First-principles data

r²SCAN predicts that Ba3Ga2Sn4 (C2/m) has an E_f of -0.67 eV per atom.